Calculated properties

| Compound | Space group | System | Functional | Remark | Result |
|---|---|---|---|---|---|
| BeCdGe2P4 | I-4 | - | r2SCAN+SOC | - | Seebeck coefficient S (undoped, DOS scattering, 600 K) -386 μV K⁻¹; Seebeck coefficient S (undoped, DOS scattering, 900 K) -189 μV K⁻¹ |
| Cu2ZnSiTe3S | Cm | - | r²SCAN | - | formation energy per atom -0.3 eV per atom |
| rhombohedral Ca2Ni3Cu | R-3m, no. 166 | - | r²SCAN | - | resistivity temperature coefficient α at 300 K 0.36 % per K; resistivity ρ at T = 77 K 3.4 μΩ·cm; resistivity of a 8 nm nanowire along the most favorable of the three axes at 300 K 32 μΩ·cm; 300 K current-weighted mean free path of conduction electrons 6.8 nm; Drude lifetime τ_D at T = 300 K 17 fs; carrier thermal conductivity at 300 K according to the Wiedemann–Franz law 33 W/(m K) |
| Tl2Hg2PdCl8 | C2/m | - | r2SCAN+rVV10 | - | modulus of rigidity (G) 9.7 GPa; E 25.2 GPa; lateral contraction ratio ν 0.31; theoretical density 5.87 g/cm^3; bulk modulus B 21.1 GPa; universal anisotropy factor A_U 0.75 |
| ScSe2 | C2/m | - | r²SCAN | - | rms vibrational amplitude of Sc in the a direction at 298 K 0.110 Å; rms displacement of Sc along the b axis at 298 K 0.098 Å; root mean square atomic displacement (Sc, ∥ c, 298 K) 0.093 Å; rms vibrational amplitude of Se in the a direction at 298 K 0.103 Å; rms displacement of Se along the b axis at 298 K 0.104 Å; root mean square atomic displacement (Se, ∥ c, 298 K) 0.102 Å |
| TaRh4Zn3 | P4/mmm | - | r²SCAN | - | modulus of rigidity (G) 90.7 GPa; E 239 GPa; lateral contraction ratio ν 0.31; theoretical density 11.8 g/cm^3; bulk modulus B 215 GPa; universal anisotropy factor A_U 0.37 |
| Ge3Sb4O12 | I-43d | at 600 K | r²SCAN | - | κ_L (isotopically pure) 1.6 W/(m K); lattice thermal conductivity at a crystallite size of 100 nm 1.2 W/(m K); lattice contribution to the thermal diffusivity 0.58 mm²/s; heat capacity at constant volume (C_v) 2.47 MJ/(m³ K); specific-heat-weighted anharmonic phonon linewidth in percent of frequency 5.4 |
| C40 VGe2 | P6422 | - | r²SCAN | - | average net Bader charge per V atom 0.95 e; average net Bader charge per Ge atom -0.47 e |
| orthorhombic Zr2TiCo3 | Imma, no. 74 | - | r2SCAN+SOC | - | theoretical maximum energy product 25 kJ/m³; spin magnetization μ₀M 0.36 T |
| tetragonal NbCo2Pt | P4/mmm, no. 123 | - | r²SCAN | - | N(E_F) including spin-orbit coupling 0.29 per eV per atom; cohesive energy with SOC 5.47 eV per atom |
| Ti2AuGa2 | P4/mbm | - | r²SCAN | - | plasma energy 2.27 eV; Fermi velocity v_F (rms) 2.95 ×10⁵ m/s; bulk resistivity × electron mean free path 29.1 ×10⁻¹⁶ Ω m²; lowest Drude plasma frequency 1.72 eV; highest plasma frequency ω_p in any direction 3.10 eV; ρλ product along the best axis 15.9 ×10⁻¹⁶ Ω m² |
| Na7Y2(P3O10)(P2O7)2 | P2/c | - | r²SCAN | - | average net Bader charge per Na atom 0.91 e; average net Bader charge per Y atom 2.34 e; average net Bader charge per P atom 3.87 e; average net Bader charge per O atom -1.59 e |
| monoclinic In3SiF7 | Cm, no. 8 | holes in the valence band | r2SCAN+SOC | - | (S²σ/τ)_max at T = 300 K 18 ×10¹⁰ W/(m K² s); (S²σ/τ)_max at T = 600 K 32 ×10¹⁰ W/(m K² s); (S²σ/τ)_max at T = 900 K 42 ×10¹⁰ W/(m K² s) |
| hexagonal BaPt6B2 | P6/mmm, no. 191 | - | r²SCAN | - | modulus of rigidity (G) 44.1 GPa; E 121 GPa; lateral contraction ratio ν 0.38; theoretical density 14.2 g/cm^3; bulk modulus B 162 GPa; universal anisotropy factor A_U 2.5 |
| monoclinic Li2PbRuF8 | C2/m, no. 12 | - | r2SCAN shifted to the HSE06 gap | - | real part of the refractive index for E ∥ b at 589 nm 1.62; RI at 589 nm (along c) 1.65; RI (589 nm, ⊥ bc plane) 1.72 |
| orthorhombic TiSe3 | Cmcm, no. 63 | +2.4% isotropic strain within the (010) plane | r2SCAN+D3(BJ) | doubtful: the gap is so narrow that the bands may be crossed or inverted | calculated VBM–CBM gap 0.1 eV |
| monoclinic CoTa2O7 | C2/c, no. 15 | - | r2SCAN+U+rVV10 | - | V/N 11 Å³/atom |
| PtZn contact to ZnO(10-10) | - | - | r²SCAN | - | interface energy 1.46 J m⁻² |
| triclinic CaMgTl2Br5Cl | P1, no. 1 | - | r²SCAN | - | formation energy per atom -1.7 eV per atom |
| (100)-oriented tetragonal Rh4Ni5 surface | I4/mmm, no. 139 | slab thickness = 11.6 Å | r²SCAN | - | electron work function 4.3 eV |
| GaAl2P3 | Cc | self-trapped electron | r²SCAN | no self-trapped carrier was found | E_ST 0.00 eV |
| BiTeO4 | Cc | electrons | r2SCAN+SOC | - | Seebeck coefficient at 600 K and a carrier concentration of 1e+18 cm⁻³ -667 μV K⁻¹; Seebeck coefficient at 600 K and a carrier concentration of 1e+19 cm⁻³ -470 μV K⁻¹; Seebeck coefficient at 600 K and a carrier concentration of 1e+20 cm⁻³ -281 μV K⁻¹; Seebeck coefficient at 600 K and a carrier concentration of 1e+21 cm⁻³ -118 μV K⁻¹ |
| hexagonal Ni2HfSb | P63/mmc, no. 194 | - | r²SCAN | - | energy below which phonons contribute half of the electrical resistivity at 77 K 12 meV |
| rhombohedral As4Te2S | R-3m, no. 166 | - | PET-OMat-S+D3(BJ) (machine-learned potential) | doubtful: it relaxed to a cell whose proportions differ from the given one's by over 8% | formation energy per atom 0.0 eV per atom |